DFT results

willemite-type zinc germanate, -2% uniaxial strain along [0001]
functional: AM05
calculated Eg (direct): 2.210 eV
experimental value: unstrained Zn2GeO4 (willemite, R-3): band gap 4.6 eV

ordered AlP0.2Sb0.8 [I-4, No. 82], at 3 GPa
functional: r2SCANh
calculated Eg (direct): 2.219 eV

Mg3Cd2ZnSe6 [P3m1, No. 156]
functional: DFT-HSE06
calculated Eg (direct): 2.166 eV

BAl3P2As2 [Cmm2, No. 35]
functional: TASK
calculated Eg (direct): 1.571 eV

SnHgS2 [P3m1, No. 156]
functional: B3LYP
calculated Eg (direct): 1.935 eV

K8NaLi3P4 [Imm2, No. 44]
functional: DFT-HSE06
calculated Eg (direct): 1.176 eV

Cs3NbO2S2 [Imm2, No. 44]
functional: DFT-HSE06
calculated Eg (direct): 4.065 eV

beta-molybdenum disilicide [P6222, No. 180], -2.4% biaxial strain in the (10-10) plane
functional: B1WC
calculated Eg (direct): 1.131 eV

InGaAlSb3 [Cm, No. 8], +3% uniaxial strain along [001]
functional: DFT-HSE06
calculated Eg (direct): 0.868 eV
total energy per atom referenced to zero strain: 4.972 meV per atom
σ (uniaxial, tension positive): 1.761 GPa

Cd6SeTe5 [P3m1]
functional: DFT-PBEsol
calculated Eg (direct): 0.404 eV

Pb5MgSe3Te3 [P3m1], on the lattice of Pb5CdSe3Te3
functional: DFT-HSE06
calculated Eg (direct): 1.100 eV

YNi2TaO6 [R3]
functional: DFT-HSE06
calculated Eg (direct): 4.820 eV
modulus of rigidity (Hill average): 74.12 GPa
Hill Young's modulus EH: 193.9 GPa
elastic stiffness coefficient c11: 279.5 GPa
elastic stiffness coefficient c12: 138.1 GPa
elastic stiffness coefficient c13: 113.4 GPa

MgCN2 (magnesium cyanamide) [R-3m, No. 166], +2% biaxial strain in the (0001) plane
functional: evGW@r2SCAN
calculated Eg (direct): 7.256 eV

LaCO [C2/m, No. 12]
functional: optPBE-vdW
calculated Eg (direct): 2.998 eV

C6H14N4O4Se2 [P-1, No. 2]
functional: vdW-DF3-opt2
calculated Eg (direct): 2.039 eV

Li4AgCl5 [R3m, No. 160]
functional: DFT-PBEsol
calculated Eg (direct): 2.655 eV